Computed values

orthorhombic Cu2ZnSnS4 (space group Pmn21), Zn_{Cu} center, under the most favorable growth conditions for the defect | r²SCAN with HSE06 band edges (remark: further charges may be stable) | defect formation energy with EF halfway between the VBM and CBM: 0.45 eV
MgCd2S3 (space group Imm2), Cd on S's site, site 2b at 0 0.5 0.27, in the growth that favours it most | r²SCAN with HSE06 band edges | defect formation energy with EF halfway between the VBM and CBM: 2.06 eV
cubic ZnAl2S4 (space group Fd-3m), Si_{Al} center, under the most favorable growth conditions for the defect | r²SCAN with HSE06 band edges | defect formation energy with EF halfway between the VBM and CBM: 0.65 eV
monoclinic AlNbO4 (space group C2/m), Si_{Al} center, under the most favorable growth conditions for the defect | r²SCAN with HSE06 band edges (remark: further charges may be stable) | defect formation energy with EF halfway between the VBM and CBM: -0.11 eV
trigonal Ba3P6O6N8 (space group P-3), Sm_{Ba} center, Wyckoff 1a, (x, y, z) = (0, 0, 0), μi fixed by the compound's decomposition products | r²SCAN with HSE06 band edges | defect formation energy with EF halfway between the VBM and CBM: 1.80 eV
rhombohedral CaGa2As2 (space group R-3m), Se_{As} center, under the most favorable growth conditions for the defect | r²SCAN with HSE06 band edges | defect formation energy with EF halfway between the VBM and CBM: 1.94 eV
monoclinic IrV3O9 (space group C2/c), O_{i} center, under the most favorable growth conditions for the defect | r²SCAN with HSE06 band edges (remark: further charges may be stable) | defect formation energy with EF halfway between the VBM and CBM: 1.09 eV
monoclinic Ba2CaAl2P4 (space group C2/m), K_{Ba} center, under the most favorable growth conditions for the defect | r²SCAN+rVV10 with HSE06 band edges | defect formation energy with EF halfway between the VBM and CBM: 0.18 eV
tetragonal KLi2AsSe4 (space group I-42m), F_{Se} center, under the most favorable growth conditions for the defect | r²SCAN+rVV10 with HSE06 band edges | defect formation energy with EF halfway between the VBM and CBM: 1.55 eV
trigonal Bi2Mg4O9 (space group P-3c1), Mg_{i} center, assuming phase equilibrium with the bulk decomposition products | r²SCAN with HSE06 band edges (remark: further charges may be stable) | defect formation energy with EF halfway between the VBM and CBM: 0.51 eV
cubic Bi12TiO20 (space group I23), V_{Ti} center, under the most favorable growth conditions for the defect | r²SCAN with HSE06 band edges (remark: further charges may be stable) | defect formation energy with EF halfway between the VBM and CBM: 1.61 eV
monoclinic Ca3HfZr2N6 (space group C2/m), La_{Ca} center, 2a site (0, 0, 0), most favorable growth conditions for the defect | r²SCAN with HSE06 band edges | defect formation energy with EF halfway between the VBM and CBM: -0.68 eV
monoclinic ordered SrSe0.2S0.8 (space group C2/m), S_{i} center, under the most favorable growth conditions for the defect | r²SCAN+rVV10 with HSE06 band edges | defect formation energy with EF halfway between the VBM and CBM: 1.71 eV
orthorhombic Zn2GaO2N (space group Cmc21), Si_{Ga} center, assuming phase equilibrium with the bulk decomposition products | r²SCAN with HSE06 band edges | defect formation energy with EF halfway between the VBM and CBM: -0.79 eV
chalcopyrite CdGeAs2, V_{As} center, under the most favorable growth conditions for the defect | r²SCAN+rVV10 with HSE06 band edges (remark: further charges may be stable) | defect formation energy with EF halfway between the VBM and CBM: 1.65 eV
α-Mg2GeO4, H_{i} center, under the most favorable growth conditions for the defect | r²SCAN with HSE06 band edges | defect formation energy with EF halfway between the VBM and CBM: 0.74 eV
monoclinic Ta2PdS6 (space group C2/m), H_{i} center, under the most favorable growth conditions for the defect | r²SCAN+rVV10 with HSE06 band edges | defect formation energy with EF halfway between the VBM and CBM: 0.77 eV
α-Mg3Bi2 (space group P-3m1), Tb on Mg's site, site 1a at 0 0 0, in the growth that favours it most | r²SCAN+rVV10 with HSE06 band edges (remark: further charges may be stable) | defect formation energy with EF halfway between the VBM and CBM: 0.05 eV
orthorhombic CuScHfS4 (space group Imma), V_{Hf} center, under the most favorable growth conditions for the defect | r²SCAN with HSE06 band edges (remark: further charges may be stable) | defect formation energy with EF halfway between the VBM and CBM: 3.14 eV
Ca2Zr3O8 (space group C2/m), interstitial H, in the growth that favours it most | r²SCAN with HSE06 band edges | defect formation energy with EF halfway between the VBM and CBM: 0.09 eV
pseudowollastonite (CaSiO3) (space group C2/c), interstitial H, in the growth that favours it most | r²SCAN with HSE06 band edges | defect formation energy with EF halfway between the VBM and CBM: 1.08 eV
monoclinic ZnBe2Se3 (space group Cc), Se_{i} center, under the most favorable growth conditions for the defect | r²SCAN with HSE06 band edges (remark: further charges may be stable) | defect formation energy with EF halfway between the VBM and CBM: 3.42 eV
Sr2SnO4 (space group Cmce), interstitial Sn, in the growth that favours it most | r²SCAN with HSE06 band edges (remark: further charges may be stable) | defect formation energy with EF halfway between the VBM and CBM: 3.13 eV
orthorhombic ordered In0.2Al0.8Sb (space group Imm2), Si_{Al} center, Wyckoff 4d, x = 0, y = 0.4, z = 1.0, most favourable chemical potentials for this defect | r²SCAN+rVV10 with HSE06 band edges | defect formation energy with EF halfway between the VBM and CBM: 0.98 eV
YPS4 (space group I41/acd), Cl on S's site, site 32g at 0.09 0.11 0.0, in the growth that favours it most | r²SCAN with HSE06 band edges (remark: further charges may be stable) | defect formation energy with EF halfway between the VBM and CBM: 1.13 eV
orthorhombic ordered CdTe0.75Se0.25 (space group Pmm2), In_{Cd} center, 1a site (0, 0, 0), most favorable growth conditions for the defect | r²SCAN+rVV10 with HSE06 band edges | defect formation energy with EF halfway between the VBM and CBM: -0.14 eV
Sr2MgMoO6 (space group I4/m), Mo vacancy, in the growth that favours it most | r²SCAN with HSE06 band edges (remark: further charges may be stable) | defect formation energy with EF halfway between the VBM and CBM: 6.88 eV
orthorhombic BaTe2O6 (space group Cmcm), H_{i} center, under the most favorable growth conditions for the defect | r²SCAN with HSE06 band edges (remark: further charges may be stable) | defect formation energy with EF halfway between the VBM and CBM: 0.02 eV
rhombohedral Ba2LaSbO6 (space group R-3), V_{La} center, under the most favorable growth conditions for the defect | r²SCAN with HSE06 band edges | defect formation energy with EF halfway between the VBM and CBM: -0.57 eV
trigonal CsK2Ho(PO4)2 (space group P-3m1), H_{i} center, under the most favorable growth conditions for the defect | r²SCAN with HSE06 band edges | defect formation energy with EF halfway between the VBM and CBM: 1.33 eV
rhombohedral Ba2NdSbO6 (space group R-3), V_{Sb} center, under the most favorable growth conditions for the defect | r²SCAN with HSE06 band edges (remark: further charges may be stable) | defect formation energy with EF halfway between the VBM and CBM: 4.81 eV
InAl3N4 (space group Cm), Er on In's site, in equilibrium with the phases into which the crystal would decompose | r²SCAN with HSE06 band edges | defect formation energy with EF halfway between the VBM and CBM: 1.24 eV